{"compound": "PbFCl-type NdSeF", "system": "600 K", "method": "r2SCAN", "κ_L along a in a single 100 nm grain [W/m-K]": 2.0, "κ_L along b in a single 100 nm grain [W/m-K]": 2.0, "lattice contribution to the thermal conductivity along c within one grain of size 100 nm [W/m-K]": 1.6}
{"compound": "perovskite VHoO3", "system": "600 K", "method": "r2SCAN+U", "κ_L along a in a single 100 nm grain [W/m-K]": 2.8, "κ_L along b in a single 100 nm grain [W/m-K]": 2.7, "lattice contribution to the thermal conductivity along c within one grain of size 100 nm [W/m-K]": 2.5}
{"compound": "Ru2Ge3", "space_group": "Pbcn", "system": "at 300 K", "method": "r2SCAN", "κ_L along a in a single 100 nm grain [W/m-K]": 1.9, "κ_L along b in a single 100 nm grain [W/m-K]": 1.9, "lattice contribution to the thermal conductivity along c within one grain of size 100 nm [W/m-K]": 2.4}
{"compound": "LaAs2P", "space_group": "Pm", "system": "300 K", "method": "r2SCAN", "remark": "metallic, and in good metals electrons carry most of the heat; the lattice part leaves out scattering by electrons, so may be too high", "κ_L along a in a single 100 nm grain [W/m-K]": 3.0, "κ_L along b in a single 100 nm grain [W/m-K]": 5.6, "lattice contribution to the thermal conductivity along c within one grain of size 100 nm [W/m-K]": 3.1}
{"compound": "MnF3 (manganese fluoride)", "space_group": "C2/c", "system": "600 K", "method": "r2SCAN+U", "κ_L along a in a single 100 nm grain [W/m-K]": 2.3, "κ_L along b in a single 100 nm grain [W/m-K]": 1.8, "lattice contribution to the thermal conductivity along c within one grain of size 100 nm [W/m-K]": 2.5}
{"compound": "PdInTaO6 (palladium indium tantalum oxide)", "space_group": "P42nm", "system": "600 K", "method": "r2SCAN", "κ_L along a in a single 100 nm grain [W/m-K]": 5.1, "κ_L along b in a single 100 nm grain [W/m-K]": 5.1, "lattice contribution to the thermal conductivity along c within one grain of size 100 nm [W/m-K]": 4.5}
{"compound": "La2OS2", "space_group": "Pnma", "system": "300 K", "method": "r2SCAN", "κ_L along a in a single 100 nm grain [W/m-K]": 0.94, "κ_L along b in a single 100 nm grain [W/m-K]": 3.7, "lattice contribution to the thermal conductivity along c within one grain of size 100 nm [W/m-K]": 1.6}
{"compound": "MnGaMoO6 (manganese gallium molybdenum oxide)", "space_group": "P42nm", "system": "300 K", "method": "r2SCAN+U", "κ_L along a in a single 100 nm grain [W/m-K]": 9.4, "κ_L along b in a single 100 nm grain [W/m-K]": 9.4, "lattice contribution to the thermal conductivity along c within one grain of size 100 nm [W/m-K]": 9.9}